Compound, Symmetry, Case, experiment, Method, Remark, Result
InAs0.125P0.875/In0.625Ga0.375As heterojunction (substrate: In0.625Ga0.375As(110)), -, -, -, HSE06 + spin-orbit coupling, -, conduction band lineup (second layer measured from the first layer) -0.308 eV; valence band lineup (first layer measured from the second layer) -0.368 eV; calculated band gap of the first layer 1.201 eV; calculated band gap of the second layer 0.524 eV
C49 ZrSi2, -, under uniaxial strain of -1.5% in the [100] direction, -, GGA-PBEsol, -, lowest optical phonon frequency at Γ (imaginary shown as negative) 160.9 cm^-1
monoclinic aluminum telluride Al2Te3, "Cc, No. 9", -, -, r²SCAN+rVV10, -, magnetization M 0.00 Bohr magnetons per atom
tetragonal ScMg4PS4, "I4/m, No. 87", -, -, r²SCAN, -, ρ_calc 2.77 g/cc; signed distance to the hull of all other phases (positive above) 62 meV atom⁻¹; cohesive energy of the solid 4.23 eV atom⁻¹
monoclinic C6H15BrN2O4, "P21, No. 4", -, -, r²SCAN+rVV10, -, Pugh's ductility index (B/G) 3.06; P-wave velocity VP 3.59 km/s; shear wave velocity 1.71 km/s; mean acoustic wave velocity 1.93 km/s; θD 273 K; minimum lattice thermal conductivity κ_min 0.88 W/(m K)
orthorhombic iron cobalt boride Fe2Co2B, "Pmma, No. 51", -, Fe2Co2B (amorphous): saturation magnetisation 1.499 T, r²SCAN, -, maximum magnetic moment on an individual atom 3.01 Bohr magnetons; spontaneous magnetization 1.97 T; absolute value of the spin polarization at EF 10 %; energy advantage of parallel spin alignment over the best alternative arrangement 129 meV per magnetic atom
monoclinic barium tungsten oxide BaWO4, "P21/c, No. 14", mobile electrons, -, r²SCAN + spin-orbit coupling, "The electrons are so heavy that they may hop rather than move in bands, which the calculation assumes", Seebeck coefficient at 300 K and a carrier concentration of 1e+18 cm⁻³ -692 uV/K; Seebeck coefficient at 300 K and a carrier concentration of 1e+19 cm⁻³ -493 uV/K; Seebeck coefficient at 300 K and a carrier concentration of 1e+20 cm⁻³ -295 uV/K; Seebeck coefficient at 300 K and a carrier concentration of 1e+21 cm⁻³ -92 uV/K
P-Ti3AlC(100)/orthorhombic YF3(010) stack, -, -, -, r²SCAN+rVV10, this method failed a lab check: work of separation, interface separation energy 0.80 J m-2
cubic holmium aluminum nitride Ho3AlN, "Pm-3m, No. 221", -, -, r²SCAN, -, ρ_calc 8.46 g/cc; signed distance to the hull of all other phases (positive above) -69 meV atom⁻¹; electronic density of states at the Fermi level N(EF) 0.37 per eV per atom
triclinic yttrium copper tungsten oxide YCuW2O8, "P-1, No. 2", Nb_W, -, r²SCAN with HSE06 band edges, further charges may be stable, N_unpaired (q = 0) 1; N_unpaired (q = -1) 0.00
hexagonal La2O3, P-3m1, Si on La's site next to Sr on La's site, -, r²SCAN, -, (+1/0) thermodynamic transition level above the valence band edge 0.10 eV; (0/-2) thermodynamic transition level above the valence band edge 4.11 eV
tetragonal intermetallic MgIrGa, "I4mm, No. 107", -, -, r²SCAN, -, "ħω_p 3.15 eV; root-mean-square Fermi velocity 4.12 ×10⁵ m/s; ρλ 25.7 ×10⁻¹⁶ Ω m²; minimum plasma energy ħω_p 2.83 eV; ωp,max 3.69 eV; product of resistivity and electron mean free path along the most favourable axis 24.2 ×10⁻¹⁶ Ω m²"
tetragonal yttrium palladium antimonide YPd2Sb2, "P4/nmm, No. 129", -, -, r²SCAN, -, PDOS(EF) of yttrium 4d orbitals per eV per atom of Y 0.72; PDOS(EF) of palladium 4d orbitals per eV per atom of Pd 0.35; PDOS(EF) of antimony 5s orbitals per eV per atom of Sb 0.075; PDOS(EF) of antimony 5p orbitals per eV per atom of Sb 0.51
monoclinic iron gallium chloride FeGaCl6, "Cm, No. 8", -, -, r²SCAN+U+rVV10, -, average volume per atom 28.5 Å3/atom
Ba3Rh2In4, C2/m, -, -, r²SCAN, -, "ħω_p 2.51 eV; root-mean-square Fermi velocity 3.25 ×10⁵ m/s; ρλ 28.8 ×10⁻¹⁶ Ω m²; minimum plasma energy ħω_p 1.88 eV; ωp,max 2.99 eV; product of resistivity and electron mean free path along the most favourable axis 21.6 ×10⁻¹⁶ Ω m²"
monoclinic intermetallic Y3Co2Zn4, "C2/m, No. 12", -, -, r²SCAN, -, number of electrons in occupied 4d states per Y atom 2.5; normalized first moment of the occupied Y 4d projected density of states about EF -1.94 eV; number of electrons in occupied 3d states per Co atom 7.9; normalized first moment of the occupied Co 3d projected density of states about EF -1.97 eV; number of electrons in occupied 3d states per Zn atom 9.9; normalized first moment of the occupied Zn 3d projected density of states about EF -7.29 eV
triclinic lanthanum gold sulfide La3AuS6, "P-1, No. 2", biaxially strained by -2.4% in the (001) plane, -, HSE, without LO-TO splitting, maximum zone-center phonon frequency (no LO-TO splitting) 363 cm^-1
monoclinic strontium oxide SrO2, "C2/c, No. 15", S_O, -, r²SCAN with HSE06 band edges, further charges may be stable, (+1/0) thermodynamic transition level above the valence band edge 1.66 eV; donor ionization energy (+1/0) 3.52 eV
triclinic K3Ge(OH)S3·H2O, "P-1, No. 2", "Al_Ge, atomic chemical potentials pinned by the products of host decomposition", -, r²SCAN with HSE06 band edges, further charges may be stable, ΔEf(q = 0) with the Fermi energy at the VBM 2.62 eV; ΔEf(q = -1) with the Fermi energy at the VBM 4.37 eV
orthorhombic intermetallic YNi4Ga, "Cmmm, No. 65", -, -, r²SCAN, -, elastic stiffness constant C11 240 GPa; elastic stiffness constant C12 102 GPa; elastic stiffness constant C13 106 GPa; elastic stiffness constant C22 254 GPa; elastic stiffness constant C23 101 GPa; elastic stiffness constant C33 290 GPa
Sc3Ni2Hg, P4/mmm, -, -, BEEF-vdW, -, average volume per atom 18.1 Å3/atom
orthorhombic intermetallic Fe14CoRu, "Cmmm, No. 65", -, -, r²SCAN, -, average volume per atom 11.9 Å3/atom
orthorhombic FeSbO4, "Cmmm, No. 65", -, "FeSbO4 (rutile, P42/mnm): density 6 g/cm³ (powder)", r²SCAN+U, -, G 103 GPa; elastic modulus 265 GPa; ν 0.28; ρ_calc 6.01 g/cc; inverse volume compressibility 196 GPa; universal anisotropy 1.4
orthorhombic BaCsAsSe4, "Pnma, No. 62", -, -, r²SCAN+rVV10, -, magnetization M 0.00 Bohr magnetons per atom
AlGaN2(000-1) with a ZrGe overlayer, -, -, -, r²SCAN, -, γ_int 1.68 J m-2
orthorhombic KCNTe, "Pbcm, No. 57", -, -, GGA-PBEsol, -, average volume per atom 24.9 Å3/atom
Si27.3Mg16.7O25.2N30.8 glass, -, -, -, r²SCAN+rVV10, a learned potential made the glass, "constant-volume specific heat (harmonic approximation, 100 K) 0.227 J/(g K); constant-volume specific heat (harmonic approximation, 150 K) 0.396 J/(g K); constant-volume specific heat (harmonic approximation, 200 K) 0.543 J/(g K); constant-volume specific heat (harmonic approximation, 250 K) 0.665 J/(g K); constant-volume specific heat (harmonic approximation, 300 K) 0.765 J/(g K); constant-volume specific heat (harmonic approximation, 400 K) 0.909 J/(g K)"
triclinic C15H19N, "P-1, No. 2", -, -, r²SCAN+rVV10, -, E_hull 134 meV atom⁻¹; cohesive energy of the solid 4.76 eV atom⁻¹; ρ_calc 1.23 g/cc
rhombohedral RbNdSe2(10-11)/rhombohedral AlF3(11-20) stack, -, -, -, r²SCAN+rVV10, -, interface separation energy 0.93 J m-2; shortest film–substrate distance 2.35 angstrom; potential step due to the interface dipole -2.92 eV
orthorhombic intermetallic Sc3Hf2TaIr6, "Cmmm, No. 65", -, -, GGA-PBEsol, -, DOS within ~0.4 eV of EF 0.638 states/eV per atom
rhombohedral intermetallic Ba3Pt2, "R-3, No. 148", -, -, r²SCAN, -, average interband ε2 from 800 to 2500 nm 24.5; average C_abs/V of a small sphere in water (λ = 700–1350 nm) 10.8 μm² per μm³; average C_abs/V of a small sphere in water (λ = 400–700 nm) 17.3 μm² per μm³
orthorhombic niobium rhodium selenide NbRhSe4, "Pmn21, No. 31", -, -, r²SCAN+rVV10, -, number of electrons in occupied 4d states per Rh atom 7.9; occupied Rh 4d band centre relative to the VBM -3.29 eV; number of electrons in occupied 4d states per Nb atom 4.0; number of electrons in occupied 4p states per Se atom 4.3; occupied Se 4p band centre relative to the VBM -3.29 eV